Simulation summary

compound; symmetry; method; result
CdZn2O3; Cc; phonons at Γ and the response to a field (r2SCAN+rVV10); "static relative permittivity supplied to AMSET 10.6; ħω_po 63 meV"
Mo3V2W3; Immm, #71; DFT-r2SCAN; calculated band gap with SOC 0.00 eV
FInO3Te; P21/c, #14; r2SCAN+rVV10; "χ (monolayer) 2.76 eV; layer thickness between outermost atomic planes 6.11 Å; interlayer d-spacing of the bulk 8.13 Å; closest atomic contact between neighboring layers 2.87 Å"
BiHMg2; Pnma, #62; DFT-HSE06; "calculated min. direct gap 1.07 eV; calculated band gap with SOC 0.67 eV; calculated min. direct gap (incl. SOC) 0.98 eV"